Simulation summary

When rhombohedral GeAs<sub>2</sub>Te<sub>4</sub> in R-3m is calculated with r2SCAN+rVV10, the magnitude of the As quadrupole coupling constant is 2.13 MHz and the highest zero-field quadrupole resonance frequency of the As nuclei is 1.06 MHz. When wurtzite-stannite MnCu<sub>2</sub>SiS<sub>4</sub> is calculated with r²SCAN, the magnitude of the Mn quadrupole coupling constant is 15.3 MHz, the highest zero-field quadrupole resonance frequency of the Mn nuclei is 4.58 MHz, the Si-site V<sub>zz</sub> is 0.199 ×10²¹ V/m² and the Si quadrupolar asymmetry parameter η<sub>Q</sub> is 0.47. We ran r²SCAN on HfTaRu2 in P4/mmm and found that its magnitude of the Ta quadrupole coupling constant is 32.9 MHz, its highest zero-field quadrupole resonance frequency of the Ta nuclei is 7.06 MHz, its Ru-site V<sub>zz</sub> is 0.75 ×10²¹ V/m², its Ru quadrupolar asymmetry parameter η<sub>Q</sub> is 0.00, its magnitude of the Ru quadrupole coupling constant is 8.34 MHz and its highest zero-field quadrupole resonance frequency of the Ru nuclei is 2.50 MHz. When monoclinic GaCdBaF<sub>7</sub> in C2/c is calculated with r²SCAN, the magnitude of the Ga quadrupole coupling constant is 9.08 MHz and the highest zero-field quadrupole resonance frequency of the Ga nuclei is 5.02 MHz. When tetragonal Ga<sub>2</sub>NiTi<sub>3</sub> in P4/mmm is calculated with r²SCAN, the magnitude of the Ga quadrupole coupling constant is 34.8 MHz and the highest zero-field quadrupole resonance frequency of the Ga nuclei is 17.4 MHz. When tetragonal Ni<sub>9</sub>Mn<sub>2</sub>Cr in P4/mmm is calculated with r²SCAN, the magnitude of the Mn quadrupole coupling constant is 1.91 MHz and the highest zero-field quadrupole resonance frequency of the Mn nuclei is 0.573 MHz. When orthorhombic Cu<sub>2</sub>Pd<sub>5</sub>Ni in Pbam is calculated with r²SCAN, the magnitude of the Cu quadrupole coupling constant is 3.55 MHz and the highest zero-field quadrupole resonance frequency of the Cu nuclei is 1.87 MHz. When tetragonal AlMnAg<sub>2</sub>Te<sub>4</sub> in I-4 is calculated with r2SCAN+rVV10, the magnitude of the Al quadrupole coupling constant is 0.492 MHz, the highest zero-field quadrupole resonance frequency of the Al nuclei is 0.147 MHz, the Te-site V<sub>zz</sub> is 11.6 ×10²¹ V/m² and the Te quadrupolar asymmetry parameter η<sub>Q</sub> is 0.16.